DFT results

BEEF-vdW run on Y2TeSe (R3m) finished: unit cell volume (hexagonal axes) = 322.1 Å³, number of atoms in the cell = 12
DFT (r2SCAN) run on rock-salt yttrium monoantimonide finished: unit-cell volume (8 atoms) = 239.5 Å³
SevenNet-l3i5 (machine-learned potential) run on Ba2ZrTiO6 (Pmm2, no. 25) finished: volume of the unit cell = 144.8 Å³, number of formula units Z = 1
DFT-PBE run on SrMgSn (Pnma, no. 62) finished: cell volume (12 atoms) = 360.1 Å³
MACE-MPA-0 (machine-learned potential) run on In3Al3B2N8 (P3m1, no. 156) finished: unit cell volume = 181.4 Å³, number of atoms in the cell = 16, volume per atom = 11.34 Å³
PBE+D3 run on PbFCl-type strontium fluoride chloride finished: conventional cell volume (6 atoms) = 118.4 Å³
PET-OMat-S (machine-learned potential) run on Ca2Ti2As2OCl2 (I4/mmm) finished: cell volume (Z = 2) = 351.3 Å³
SevenNet-0+D3(BJ) (machine-learned potential) run on CaC4S4 (I41/amd, no. 141) finished: unit-cell volume (Z = 4) = 789.3 Å³, volume per atom = 21.93 Å³
vdW-DF2 run on Ba3Lu2O6 (I4/mmm, no. 139) finished: unit cell volume (Z = 2) = 425.7 Å³
MACE-MPA-0 (machine-learned potential) run on LuIr3B2 (P6/mmm, no. 191) finished: unit cell volume (6 atoms) = 79.77 Å³
DFT-PBE run on Mn2NiSn (Ama2, no. 40) finished: volume of the unit cell (Z = 4) = 223.0 Å³
DFT (r2SCAN) run on TiW7 (P4/mmm) finished: cell volume V (8 atoms) = 126.6 Å³
MACE-MPA-0 (machine-learned potential) run on copper indium oxide (CuInO2) (P-6m2, no. 187) finished: cell volume V (Z = 1) = 54.55 Å³
PET-OMAD-S (machine-learned potential) run on beta-cristobalite-type germanium oxide (I-42d, no. 122) finished: cell volume V (Z = 4) = 193.5 Å³, volume per atom = 16.13 Å³
DFT-PBEsol run on Y2Ru3Cu (R-3m, no. 166) finished: cell volume (hexagonal axes, 18 atoms) = 303.6 Å³
r2SCAN+D3(BJ) run on GaB2N3 (R32, no. 155) finished: cell volume (hexagonal axes) = 387.6 Å³, number of atoms in the cell = 36